First-principles data

When Cs2NiTeO6 (P-3m1) is calculated with PET-OMAD-S (machine-learned potential), the lowest optical phonon frequency at Γ (imaginary shown as negative) is 40.03 cm^-1.
When Na2CaHf3O8 (R3m) is calculated with r²SCAN shifted to the HSE06 gap, the direct absorption edge (α = 1 μm⁻¹) is 6.01 eV, the calculated blueshift of the absorption onset from the bandgap is 0.26 eV, the direct absorption edge (α = 10 μm⁻¹) is 6.18 eV, the direct absorption coefficient at 589 nm is 0.00 per μm and the maximum theoretical PV efficiency for a 0.5-micrometer-thick absorber (direct absorption only) is 0.0 %.
We ran r2SCAN on Sc6Ge2CSe3 (C2/m) and found that its formation energy from the elements is -1.36 eV per atom.
We ran r2SCAN on Ca3Al2O6 (I4/mmm) (at 300 kelvin) and found that its phonon frequency below which 50% of the heat is carried for a grain size of 100 nm is 196 cm^-1 and its phonon frequency below which 90% of the heat is carried for a grain size of 100 nm is 491 cm^-1.